DFT results

[r²SCAN] orthorhombic La2Ir3Al9 (#63): net magnetic moment μ = 0.00 μB/atom
[r²SCAN] cubic NiSbTe (#198): net magnetic moment μ = 0.00 μB/atom
[r2SCAN+rVV10] cubic Rb2LiScCl6 (#225): net magnetic moment μ = 0.00 μB/atom
[r2SCAN+rVV10] tetragonal Rb2TeI2Cl4 (#139): net magnetic moment μ = 0.00 μB/atom
[HSE] Na2ZnSnS4 (I-4): net magnetic moment μ = 0.00 μB/atom
[r²SCAN] monoclinic NiPdP4 (#14): net magnetic moment μ = 0.00 μB/atom
[r²SCAN] hexagonal GdBe4B (#191): net magnetic moment μ = 0.00 μB/atom
[r2SCAN+U] tetragonal W2Cl6F (#131): net magnetic moment μ = 0.00 μB/atom
[r²SCAN] cubic CsMnVO4 (#216): net magnetic moment μ = 0.00 μB/atom
[r²SCAN] rhombohedral TlSbTe2 (#166): net magnetic moment μ = 0.00 μB/atom
[r²SCAN] hexagonal SrCO3 (#186): net magnetic moment μ = 0.00 μB/atom
[r²SCAN] trigonal ScMg2 (#164) (remark: the magnetic order is undecided): net magnetic moment μ = 0.18 μB/atom
[r2SCAN+U+rVV10] Tl2V2HBr5 (Cm): net magnetic moment μ = 0.00 μB/atom
[GGA-PBE] ThCr2Si2-type PrCo2Si2 (remark: 4f moments left out): net magnetic moment μ = 0.00 μB/atom
[r²SCAN] tetragonal NbMoSb (#139): net magnetic moment μ = 0.00 μB/atom
[r²SCAN] monoclinic Li4HgS3 (#12): net magnetic moment μ = 0.00 μB/atom
[GGA-PBE] orthorhombic Mn3Pd11 (#65): net magnetic moment μ = 0.33 μB/atom
[r²SCAN] Na5TiN3 (P-62m): net magnetic moment μ = 0.00 μB/atom
[r2SCAN+rVV10] KCaP (F-43m): net magnetic moment μ = 0.00 μB/atom
[r²SCAN] hexagonal BaVS3 (#194): net magnetic moment μ = 0.20 μB/atom
[r²SCAN] Hg2ZrF6 (R3): net magnetic moment μ = 0.00 μB/atom
[r2SCAN+D4] Sb2OS2 (Pmmn): net magnetic moment μ = 0.00 μB/atom
[r²SCAN] orthorhombic CsDyZnSe3 (#63) (remark: 4f moments left out): net magnetic moment μ = 0.00 μB/atom
[r2SCAN+rVV10] MgZr2Te (Fm-3m): net magnetic moment μ = 0.00 μB/atom
[HSE] tetragonal SrGa2O4 (#82): net magnetic moment μ = 0.00 μB/atom
[r2SCAN+rVV10] tetragonal LaAuBi2 (#129): net magnetic moment μ = 0.00 μB/atom
[optB86b-vdW] orthorhombic TlYF6 (#38): net magnetic moment μ = 0.00 μB/atom
[r²SCAN] hexagonal YNiPb (#189): net magnetic moment μ = 0.00 μB/atom
[r²SCAN] orthorhombic NaGaSn2 (#20): net magnetic moment μ = 0.00 μB/atom
[r²SCAN] triclinic Y2Cu2SeS3 (#2): net magnetic moment μ = 0.00 μB/atom
[GGA-PBEsol] AlB2-type MoB2: net magnetic moment μ = 0.00 μB/atom
[r²SCAN] TiN (P63/mmc): net magnetic moment μ = 0.00 μB/atom